[PET-OMAD-S (machine-learned potential)] CdAlSbSe (R3m) (remark: doubtful): average lattice thermal conductivity at 300 K = 7.054 W/m-K, lattice contribution to the thermal conductivity normal to the c axis at 300 K = 7.558 W/m-K, c-axis phonon thermal conductivity κ_ph at T = 300 K = 6.046 W/m-K, mean κ_lat of the monoisotopic crystal at T = 300 K = 7.172 W/m-K
[PET-MAD-S 1.6 (machine-learned potential)] zinc-blende AlP: average lattice thermal conductivity at 300 K = 117.7 W/m-K, mean κ_lat of the monoisotopic crystal at T = 300 K = 117.7 W/m-K [experimental value: thermal conductivity 0.9 W/(cm K) (300 K)]
[PET-OMAD-S (machine-learned potential)] InAl2P3 (I-4m2): average lattice thermal conductivity at 300 K = 27.80 W/m-K, lattice contribution to the thermal conductivity normal to the c axis at 300 K = 32.63 W/m-K, mean κ_lat of the monoisotopic crystal at T = 300 K = 27.86 W/m-K
[DFT (r2SCAN)] Mg3ZnO4 (R-3m), -0.8% uniaxial strain along [1-100]: average lattice thermal conductivity at 300 K = 13.12 W/m-K, lattice contribution to the thermal conductivity normal to the c axis at 300 K = 16.36 W/m-K, c-axis phonon thermal conductivity κ_ph at T = 300 K = 6.645 W/m-K, mean κ_lat of the monoisotopic crystal at T = 300 K = 13.78 W/m-K